Simulation summary

* Li3Lu3ZnAg2 [P-6]: HSE06 formation energy -0.2 eV atom⁻¹
* intermetallic NiRh4Pd [P4/mmm, #123]: r2SCAN formation energy 0.1 eV atom⁻¹
* orthorhombic LaInO3 [Pnma, #62]: r2SCAN formation energy -2.8 eV atom⁻¹
* intermetallic La4ScPd15 [P4/mmm, #123]: r2SCAN formation energy -0.8 eV atom⁻¹
* SrCaRhP [Amm2]: r2SCAN formation energy -0.9 eV atom⁻¹
* Cs2 Ge2 Ir8 Mg1 Sc5 [I4/mmm, #139]: r2SCAN+rVV10 formation energy -0.7 eV atom⁻¹
* silver indium sulfide (AgInS2) [Pna21, #33]: HSE06 formation energy -0.6 eV atom⁻¹
* CsCdScO3 [Cmcm]: r2SCAN formation energy -2.4 eV atom⁻¹